* BaY6Si3B6O24F2 [P3m1]: r2SCAN mean phonon frequency ⟨ω⟩ for Ba atoms 99 1/cm, mean phonon frequency ⟨ω⟩ for Y atoms 193 1/cm, mean phonon frequency ⟨ω⟩ for Si atoms 588 1/cm, mean phonon frequency ⟨ω⟩ for B atoms 832 1/cm, mean phonon frequency ⟨ω⟩ for O atoms 531 1/cm, mean phonon frequency ⟨ω⟩ for F atoms 264 1/cm
* Fe4O5 [Cmcm]: r2SCAN+U mean phonon frequency ⟨ω⟩ for Fe atoms 216 1/cm, mean phonon frequency ⟨ω⟩ for O atoms 407 1/cm